DFT results

According to r²SCAN, Te(Al) (4-fold site) in sillimanite (Al₂SiO₅) (1 in every 16 substituted) (remark: doubtful: the cell isn't fully relaxed) has a net spin magnetization integrated over the cell of 1 μB and a highest spin magnetic moment among all atomic sites of 0.170 μB.
According to optB88-vdW, Sb(S) (site 4 of 6) in HfSnS₃Se (space group P3m1) (1 in every 18 substituted) (remark: doubtful: the moment doesn't fit the electron count, so bands are partly filled on this k-mesh) has a net spin magnetization integrated over the cell of 0.750 μB and a highest spin magnetic moment among all atomic sites of 0.125 μB.
According to HSE06, Co(Ni) (3-fold site) in IrNi₂AgO₆ (space group R3) (25% Co substitution) (remark: doubtful) has a net spin magnetization integrated over the cell of 5 μB and a highest spin magnetic moment among all atomic sites of 2.515 μB.
According to PBE0, Bi(Sn) in Ag₂FeSnS₄ (space group Fmm2) (1 in every 4 substituted) has a net spin magnetization integrated over the cell of 0.999 μB and a highest spin magnetic moment among all atomic sites of 3.632 μB.
According to r²SCAN, neutral Va(S) (site 1 of 2) in Zr₃S₄Se₂ (space group P3̄m1) (supercell of 36 atoms) (remark: doubtful: the moment doesn't fit the electron count, so bands are partly filled on this k-mesh) has a net spin magnetization integrated over the cell of 1.872 μB and a highest spin magnetic moment among all atomic sites of 0.241 μB.
At the WC level, P(Se) (next to 3 Mg and 1 Zn) in MgCd₂ZnSe₄ (space group P3m1) (1 in every 16 substituted) (remark: doubtful: the moment doesn't fit the electron count, so bands are partly filled on this k-mesh) shows a net spin magnetization integrated over the cell of 0.720 μB and a highest spin magnetic moment among all atomic sites of 0.152 μB.
At the TM level, neutral Va(La) in CsLaTe₂ (space group R3̄m) (supercell of 28 atoms) shows a net spin magnetization integrated over the cell of 3 μB and a highest spin magnetic moment among all atomic sites of 0.225 μB.
At the PBE0 level, neutral Va(Ba) in BaMnCO₃F₂ (space group P6₃/m) (supercell of 48 atoms) shows a net spin magnetization integrated over the cell of 28 μB.
At the r²SCAN level, Au(V) (10-fold site) in SrV₃O₇ (space group Pmmn) (8.33% Au substitution) (remark: doubtful) shows a net spin magnetization integrated over the cell of 6 μB and a highest spin magnetic moment among all atomic sites of 0.753 μB.
According to PBEsol, neutral Nᵢ in ordered Ga₀.₄Al₀.₆N (space group R3m) (supercell of 40 atoms) has a net spin magnetization integrated over the cell of 1 μB and a highest spin magnetic moment among all atomic sites of 0.369 μB.
At the r²SCAN level, neutral Ga(Ti) in TiGaF₅ (space group C2/c) (supercell of 28 atoms) shows a net spin magnetization integrated over the cell of 1 μB and a highest spin magnetic moment among all atomic sites of 0.387 μB.
According to HLE17, C(N) (site 2 of 6) in Ga₂AlN₃ (space group P3m1) (16.7% C substitution) (remark: doubtful: the moment doesn't fit the electron count, so bands are partly filled on this k-mesh) has a net spin magnetization integrated over the cell of 0.804 μB and a highest spin magnetic moment among all atomic sites of 0.455 μB.
According to SCAN+rVV10, P(Se) in WSeTe (space group Pmmn) (1 in every 8 substituted) (remark: doubtful) has a net spin magnetization integrated over the cell of 0.362 μB and a highest spin magnetic moment among all atomic sites of 0.065 μB.
According to PBEsol, Cl(Br) in CsScMnBr₆ (space group P312) (5.56% Cl substitution) has a net spin magnetization integrated over the cell of 15 μB and a highest spin magnetic moment among all atomic sites of 4.460 μB.
At the r2SCAN+rVV10 level, In(Pb) in BaPbHf₂O₆ (space group Amm2) (1 in every 4 substituted) shows a net spin magnetization integrated over the cell of 1 μB and a highest spin magnetic moment among all atomic sites of 0.225 μB.
At the WC level, Sc(Ca) in cubic antiperovskite Ca₃GeO (1 in every 24 substituted) (remark: doubtful) shows a net spin magnetization integrated over the cell of 0.233 μB and a highest spin magnetic moment among all atomic sites of 0.104 μB.
According to LDA, In(Pb) in RbPb₂Br₅ (space group Fmmm) (1 in every 8 substituted) has a net spin magnetization integrated over the cell of 0.997 μB and a highest spin magnetic moment among all atomic sites of 0.404 μB.
According to r2SCAN+D4, a neutral Sb vacancy (site 2 of 2) in In2Al5As5Sb2 (space group Cm) (42-atom cell) (remark: doubtful) has a net spin magnetization integrated over the cell of 1 μB.